First-principles data

At the r2SCAN level, cubic VFeSb (F-43m) shows a mean Bader effective charge QB of V of 1.00 e, a mean Bader effective charge QB of Fe of -0.51 e and a mean Bader effective charge QB of Sb of -0.48 e.

At the r2SCAN+SOC level, trigonal PbMg2Cl6 (P-31m) shows a VB spin splitting of 0.00 meV, a valence-band spin-splitting coefficient α of 0.00 eV Å, a magnitude of the conduction-band spin splitting of 0.00 meV and a conduction-band spin-splitting constant α of 0.00 eV Å.

At the r2SCAN+rVV10 level, monoclinic C8H12HgN2S2 (C2/c) shows an electron density-of-states effective mass of 1.4 m_e, an effective density of states for electrons at T = 300 K of 4.2e+19 cm⁻³, an E_CB2 − E_CB1 of 0.87 eV, a hole mass of 1.3 m_e, a hole DOS effective mass of 4.1 m_e and a hole effective density of states (Nv) at 300 K of 2.1e+20 cm⁻³.

According to r2SCAN, tetragonal Ta4Rh5Sb5 (I-4) (temperature: 600 K) has a phonon frequency at 50% of cumulative κ_lat (grain size 100 nm) of 60 cm-1 and a phonon frequency at 90% of cumulative κ_lat (grain size 100 nm) of 146 cm-1.

At the r2SCAN+U level, triclinic V3O2F6 (P-1) shows a V/N of 11.6 Å^3/atom.

According to r2SCAN, orthorhombic Li2La2Si3 (Cmcm) has a modulus of rigidity of 48.4 GPa, an E of 116 GPa, a negative ratio of transverse to axial strain of 0.20, a ρ of 4.23 g/cc, a bulk modulus of 65.4 GPa and an elastic anisotropy index Aᵁ of 0.27.

At the r2SCAN level, Gd2MoO6 (I-42m) shows a modulus of rigidity of 26.7 GPa, an E of 74.8 GPa, a negative ratio of transverse to axial strain of 0.40, a ρ of 6.33 g/cc, a bulk modulus of 125 GPa and an elastic anisotropy index Aᵁ of 3.3.

At the r2SCAN+rVV10 level, CsAgPuS3 (Cmcm) shows a first-neighbor distance r(Ag–S) of 2.47 Å, a first-neighbor distance r(Pu–S) of 2.73 Å and a first-neighbor distance r(Cs–S) of 3.48 Å.

At the r2SCAN level, tetragonal RbZn2Sb2 (I4/mmm) shows a V/N of 29.0 Å^3/atom.

At the r2SCAN+rVV10 level, a disordered solid solution of Cu2HgSnTe1.5S2.5 (I-42m) shows a V/N of 24.0 Å^3/atom.

At the r2SCAN+rVV10 level, orthorhombic LaRhO3(110) on top of monoclinic YTaO4(001) shows an ideal work of separation (W_sep) of 1.41 J m-2, a shortest interatomic distance across the interface of 2.03 Å and an interface dipole potential step ΔV of -1.48 eV.

According to r2SCAN+rVV10, tetragonal RaHgBr4 (I41/amd) has an energy above hull (E_hull) of 94 meV atom⁻¹, an atomisation energy per atom of 2.82 eV per atom, a ρ of 4.90 g/cc and a heat of formation with spin-orbit effects included of -1.429 eV per atom.